Calculated properties

Sr2NiTeO6 (I4/m) | MACE-MPA-0 (machine-learned potential) (remark: not the ground state) | unit cell volume: 259.9 Å³ | number of atoms in the cell: 20 | volume per atom: 13.00 Å³
NbTa5Si4 (P4/m, No. 83) | optPBE-vdW | unit cell volume: 160.5 Å³ | number of formula units Z: 1
MoHfTiSi6 (P2, No. 3) | optPBE-vdW | unit cell volume (9 atoms): 133.9 Å³
Ti5ZnSb2 (I4/mcm) | r2SCAN | unit cell volume: 562.2 Å³ | number of atoms in the cell: 32
RuCo3Y3 (Cmcm, No. 63) | r2SCAN | unit cell volume (Z = 4): 533.4 Å³
Tc5Si3 (I4/mcm) | r2SCAN | unit cell volume (32 atoms): 425.0 Å³
Ga2Se2S (P1, No. 1) | PBE | unit cell volume: 249.4 Å³ | number of formula units Z: 2 | volume per atom: 24.94 Å³
SrCa3SiGeO8 (C2) | HISS | unit cell volume: 389.4 Å³ | number of atoms in the cell: 28 | volume per atom: 13.91 Å³
Tl2TeCl4IBr (I4) | PET-OMat-S (machine-learned potential) | unit cell volume: 629.6 Å³ | number of formula units Z: 2
TaGe (I-4m2, No. 119) | PBE+SOC | unit cell volume: 72.53 Å³ | number of formula units Z: 2
CaZrPd4P4 (C2/m) | PBE | unit cell volume: 326.0 Å³ | number of formula units Z: 2
Be2BrF3 (P2_1, No. 4) | r2SCAN | unit cell volume: 187.0 Å³ | number of formula units Z: 2
SnGe2Sb2S6 (R3m, No. 160) | optB88-vdW | unit cell volume (hexagonal axes): 808.7 Å³ | number of atoms in the cell: 33 | volume per atom: 24.51 Å³
SnSi7 (P3m1) | PET-MAD-S 1.6 (machine-learned potential) | unit cell volume: 174.5 Å³ | number of atoms in the cell: 8 | volume per atom: 21.82 Å³
WTa2Ge6 (C222, No. 21) | r2SCAN | unit cell volume: 282.9 Å³ | number of formula units Z: 2
Sn3Th5 (P6_3/mcm, No. 193) | r2SCAN | unit cell volume (16 atoms): 500.6 Å³
AlV3N (Cmcm, No. 63) | MACE-MPA-0 (machine-learned potential) | unit cell volume (20 atoms): 242.8 Å³
Ga5PAs4 (Imm2) | PBEsol | unit cell volume: 442.5 Å³ | number of formula units Z: 2
ZrSi2C3 (Pmm2, No. 25) | PBEsol | unit cell volume (Z = 2): 145.6 Å³
NpPdNiO6 (P-31c, No. 163) | r2SCAN+U | unit cell volume: 207.9 Å³ | number of atoms in the cell: 18 | volume per atom: 11.55 Å³
GeSe2 (P63mc) | LDA (remark: doubtful: it relaxed to a cell whose proportions differ from the given one's by over 8%) | unit cell volume: 125.5 Å³ | number of atoms in the cell: 6
NaBeSb (P63/mmc) | r2SCAN | unit cell volume (6 atoms): 138.8 Å³ | volume per atom: 23.13 Å³
SmTaB4 (Pbam) | r2SCAN+rVV10 | unit cell volume (24 atoms): 269.0 Å³
AlW2N3 (P-6m2, No. 187) | PBE | unit cell volume: 59.97 Å³ | number of formula units Z: 1
ordered InSb0.25As0.25P0.5 (P-42m, No. 111) | PET-OMAD-S (machine-learned potential) | unit cell volume: 226.0 Å³ | number of atoms in the cell: 8
MgO (Fm-3m, No. 225) | SevenNet-0 (machine-learned potential) | unit cell volume: 77.02 Å³ | number of formula units Z: 4
Pt4BaSb6 (R-3, No. 148) | r2SCAN+rVV10 | unit cell volume (hexagonal axes): 812.5 Å³ | number of formula units Z: 3
413 MAX phase Ti4AlN3 | vdW-DF2 | unit cell volume: 190.9 Å³ | number of atoms in the cell: 16
Cu2NbTi3 (P4/mmm, No. 123) | PBEsol | unit cell volume (6 atoms): 89.68 Å³
ordered W0.25Mo0.75 (P2/m, No. 10) | PBEsol | unit cell volume: 61.54 Å³ | number of atoms in the cell: 4
C15 Rh2Y | revPBE | unit cell volume (24 atoms): 436.6 Å³ | volume per atom: 18.19 Å³
Ga2Ni9Nb (P4/mmm, No. 123) | PET-OMat-S (machine-learned potential) | unit cell volume (Z = 1): 140.7 Å³ | volume per atom: 11.72 Å³